{"compound": "PbI2", "space_group": "Pnnm, #58", "method": "r2SCAN+rVV10", "binding energy of the indirect exciton with the ions' screening [eV]": 0.0312, "binding energy of the lowest exciton with the ions' screening [eV]": 0.0312, "radius of the lowest exciton with the ions' screening [Å]": 15.5, "phonon energy under which nine tenths of the ions' screening lies [meV]": 16, "share by which the ions weaken the lowest exciton's binding [%]": 64}